Computed values

| compound | symmetry | functional | states at the Fermi level per eV per atom of its element (Ba 5d) | states at the Fermi level per eV per atom of its element (Pt 5d) | states at the Fermi level per eV per atom of its element (Sn 5s) | states at the Fermi level per eV per atom of its element (Sn 5p) |
|---|---|---|---|---|---|---|
| Ba₂PtSn₃ | Pmm2, orthorhombic | DFT (r2SCAN) | 0.44 | 0.34 | 0.022 | 0.42 |